DFT results

| compound | space group | functional | long-wavelength birefringence in the independent-particle approximation | static refractive index in the independent-particle approximation |
|---|---|---|---|---|
| CdHg$_{2}$MgTe$_{4}$ | I$\bar{4}$2m | r2SCAN+rVV10 with independent particles and G0W0's gap, at long wavelengths | 0.020 | 2.84 |